First-principles data

compound	space group	functional	result
PtPd₄Ti	Cmmm	DFT-r2SCAN	cell volume (Z = 2) 178.9 Å³
B2 RuSc	-	PW91	cell volume 33.03 Å³; number of formula units Z 1
Pt₄Mg₈YCaSr₂	Cm	DFT-HSE06	cell volume 753.4 Å³; number of atoms in the cell 32; volume per atom 23.54 Å³
Sc2SnSe4	C2/m	DFT-r2SCAN	cell volume 371.8 Å³; number of atoms in the cell 14
GaPd	Pm3̄m	MACE-MPA-0 (machine-learned potential)	cell volume 29.95 Å³; number of atoms in the cell 2
Al₃CuAg	Cm	DFT (LDA)	cell volume (Z = 2) 147.6 Å³
HgZn₃S₃Te	Pmm2	DFT (LDA)	cell volume 178.3 Å³; number of atoms in the cell 8; volume per atom 22.29 Å³
Mg₄Ca₃Ge₄	Immm	DFT-r2SCAN	cell volume 491.7 Å³; number of formula units Z 2
ZrTeClI	R3m	DFT (LDA)	cell volume (hexagonal axes) 336.4 Å³; number of atoms in the cell 12
Pb₄ZnSSe₄	I4mm	DFT-PBE	cell volume 560.8 Å³; number of atoms in the cell 20
Cs₂S₃O₁₀	C2/c	r2SCAN+rVV10	cell volume (Z = 4) 1039 Å³
AlB2-type calcium diboride	-	DFT-r2SCAN	cell volume 36.54 Å³; number of formula units Z 1; volume per atom 12.18 Å³
Al₃PdPt₂Hf₃	P6̄2m	DFT-HSE06	cell volume 156.6 Å³; number of atoms in the cell 9; volume per atom 17.40 Å³
half-Heusler LuPdSb	F-43m	r2SCAN+rVV10	cell volume (12 atoms) 269.0 Å³
ZrNiSi2	P4/mmm	MACE-MPA-0 (machine-learned potential)	cell volume (Z = 1) 57.17 Å³
Ba₃O₄	P2₁/c	DFT-r2SCAN	cell volume 541.8 Å³; number of formula units Z 4